Computed values

Q: What does r²SCAN+rVV10 give for BaP3 [P21/c]?
A: The mean force-constant self-term for Ba is 59 N/m and the mean force-constant self-term for P is 165 N/m.

Task: estimate the r²SCANh result for monoclinic Zn₂AgBO₄ [Pc].
Answer: theoretical smallest valence-to-conduction band separation at the same k-point 2.09 eV, calculated density 6.18 g/cm^3 and decomposition energy ΔEd (compound minus competing phases) 99 meV/atom